Compound	Space group	Functional	Largest Pockels coefficient [pm/V]	Largest n3r [pm/V]	Largest n3r over the permittivity along the field [pm/V]
BaMg2Al2N4	Cm	r2SCAN	2.50	28.9	2.17
Mg2AlSbO6	R3	r2SCAN	1.26	7.84	0.67